DFT results

Crystal & Space group & Functional & Result \\
\hline
AgPbI3 (silver lead iodide) & No. 63 & AM05 & unit cell volume 698.8 Å³; number of atoms in the cell 20; volume per atom 34.94 Å³ \\
Au3InSb2 (gold indium antimonide) & No. 139 & PBEsol & unit cell volume 270.2 Å³; number of formula units Z 2 \\